Simulation summary

lanthanum diselenide (LaSe2) (P2_1/c, #14); r²SCAN+rVV10; unit cell volume: 311.6 Å³; number of formula units Z: 4
Cs2NaGaBr6 (Fm-3m, #225); HSE06; unit cell volume: 1345 Å³; number of formula units Z: 4
Nb4C3 (R-3m, #166); HSE12; unit-cell volume (hexagonal axes): 256.8 Å³; number of formula units Z: 3
SrZnGa2Sn (Imm2, #44); PBEsol; cell volume V: 222.0 Å³; number of atoms in the cell: 10; volume per atom: 22.20 Å³
BaSb2 (Cmmm, #65); PET-OMat-S (machine-learned potential); cell volume V (Z = 2): 219.7 Å³; volume per atom: 36.61 Å³
nickel oxide (NiO) (P4_2/mmc, #131); AM05; cell volume (Z = 2): 38.45 Å³
LaIrPtSi2 (P4/nmm, #129); SevenNet-l3i5 (machine-learned potential); conventional cell volume (Z = 2): 180.9 Å³
TaNiCo (P6_3/mmc, #194); r2SCAN; unit cell volume: 76.08 Å³; number of formula units Z: 2
SnGeO4 (Cmmm, #65); r2SCAN; unit cell volume: 128.0 Å³; number of formula units Z: 2
TiMoN2 (P-6m2, #187); PBEsol; volume of the unit cell (Z = 1): 38.63 Å³
PtCu6 (R-3, #148); EAM (force field); unit cell volume (hexagonal axes, Z = 3): 244.8 Å³
Sc2TiB6 (P6/mmm, #191); LDA; unit cell volume (Z = 1): 81.61 Å³
alpha-sodium antimony disulfide; PBEsol; volume of the conventional unit cell (16 atoms): 368.7 Å³
C14 YOs2; PBEsol; volume of the conventional unit cell (Z = 4): 210.3 Å³
CsZnAs (C2/m); PBEsol; unit cell volume (Z = 4): 379.9 Å³
LiBr3 (R-3m, #166); r²SCAN+rVV10; volume of the unit cell (hexagonal axes): 331.1 Å³; number of atoms in the cell: 12
Y3Mg3IrCuZn (P-6); r2SCAN; unit cell volume (9 atoms): 194.4 Å³
Nd2BC (C2/m, #12); optB86b-vdW; volume of the conventional unit cell (16 atoms): 339.4 Å³
MgHg2ZnS4 (R3m, #160); PBEsol+D3(BJ); unit cell volume (hexagonal axes, 24 atoms): 545.4 Å³
Nb3Rh (Pm-3n); PBE; unit-cell volume (8 atoms): 137.8 Å³; volume per atom: 17.22 Å³
Zr2Ta3NbN2 (P4mm, #99); PET-OMat-S (machine-learned potential); volume of the unit cell: 124.1 Å³; number of atoms in the cell: 8
Ga3AlN2P2 (Cmm2, #35); PET-OMat-S (machine-learned potential); volume of the conventional unit cell: 251.7 Å³; number of atoms in the cell: 16
Zr2PdCu (P4/mmm, #123); WC; cell volume: 69.94 Å³; number of formula units Z: 1
Ba2CuO2ClBr (Fmm2); r2SCAN; volume of the conventional unit cell: 590.6 Å³; number of formula units Z: 4; volume per atom: 21.09 Å³